Computed values

DFT-r2SCAN predicts that the (110) facet of monoclinic LaMoO₄F [C2/m, #12] (top layer a half-occupied layer of O, then a half-occupied layer of O and Mo) has an outward relaxation of surface O atoms relative to the slab center of 0.07 Å.
r²SCAN+rVV10 predicts that the (0001) surface of Ge5As2Te8 [P-3m1] (ending in Te over As) has an outward relaxation of surface Te atoms relative to the slab center of -0.01 Å.
r²SCAN+rVV10 predicts that the (011) facet of orthorhombic C₁₂H₁₂CdO₆ [C222₁, #20] (top layer H, then HO) has an outward relaxation of surface H atoms relative to the slab center of -0.25 Å.
DFT-r2SCAN gives the (100) facet of triclinic Cu₄Mo₅O₁₇ [P1̄, #2] (top layer a half-occupied layer of O, then O, a half-occupied layer of O and O) an outward relaxation of surface O atoms relative to the slab center of 0.09 Å.
r²SCAN+rVV10 predicts that the (101̄) facet of monoclinic C₈H₁₂Li₂N₂O₁₃ [P2₁/m, #11] (top layer O, then 2 H) has an outward relaxation of surface O atoms relative to the slab center of -0.44 Å.
r²SCAN+rVV10 gives the (101) surface of Sr3InP3 [Pnma] (ending in Sr (out of SrP) over P (out of SrP) and Sr) an outward relaxation of surface Sr atoms relative to the slab center of 0.07 Å.
DFT-r2SCAN predicts that the (10-10) surface of GdZnGa [P63/mmc] (ending in half a plane of Gd over ZnGa) has an outward relaxation of surface Gd atoms relative to the slab center of -0.21 Å.
DFT-r2SCAN predicts that the (0001) surface of Sc4Zn2InGa [R-3m] (ending in half a plane of In over Sc) has an outward relaxation of surface In atoms relative to the slab center of -0.06 Å.
DFT-r2SCAN predicts that the (211) surface of Mg2ZnN2 [I4/mmm] (ending in Mg over N) has an outward relaxation of surface Mg atoms relative to the slab center of -0.07 Å.
DFT-r2SCAN gives the (101̄0) facet of trigonal ordered CuGa₀.₅Al₀.₅O₂ [P3̄m1, #164] (top layer CuO₂, then GaAl) an outward relaxation of surface Cu atoms relative to the slab center of -0.04 Å.
DFT-r2SCAN predicts that the (103) facet of tetragonal KRh₂P₂ [I4/mmm, #139] (top layer Rh, then P) has an outward relaxation of surface Rh atoms relative to the slab center of -0.18 Å.
DFT-r2SCAN predicts that the (201̄) facet of monoclinic NiP₂ (top layer P, then Ni) has an outward relaxation of surface P atoms relative to the slab center of 0.04 Å.
DFT-r2SCAN predicts that the (01-12) surface of Ca2Zr7O16 [R-3] (ending in O over O, O, Zr and Ca) has an outward relaxation of surface O atoms relative to the slab center of -0.14 Å.
DFT-r2SCAN predicts that the (110) facet of tetragonal ordered Cd₀.₅Zn₀.₅S [I4̄2d, #122] (top layer S, then CdZn) has an outward relaxation of surface S atoms relative to the slab center of 0.12 Å.
DFT-r2SCAN predicts that the (001) surface of RhSn2 [Cmce] (ending in half a plane of Sn over Sn) has an outward relaxation of surface Sn atoms relative to the slab center of -0.16 Å.
DFT-r2SCAN predicts that the (112̄0) facet of rhombohedral SrC₂O₂N₂ [R3c, #161] (top layer O, then O and Sr) has an outward relaxation of surface O atoms relative to the slab center of -0.08 Å.